Formula  Symmetry  System  Method  Result
V6GaAl2  P-1  -  r²SCAN  quadrupole coupling size (Al) 6.23 MHz; highest NQR line (Al) 1.86 MHz
Sr5(AsO4)3F apatite  -  -  r²SCAN  vibrational free energy (50 K) 62 meV/atom; vibrational free energy (100 K) 60 meV/atom; vibrational free energy (200 K) 47 meV/atom; vibrational free energy (298 K) 26 meV/atom; vibrational free energy (600 K) -75 meV/atom; vibrational free energy (1000 K) -264 meV/atom
HgAsP  P3m1  -  r²SCAN and r²SCAN+rVV10  refractive indices for light polarised (across c) 3.893; refractive indices for light polarised (along c) 3.261
Sc6ZrS8  Fm-3m  neutral antisite zirconium on the sulfur sublattice (Zr(S)) (5-fold site), 30-site supercell, all Δμ = 0 relative to the elemental phases  PBEsol  formation energy 3.12 eV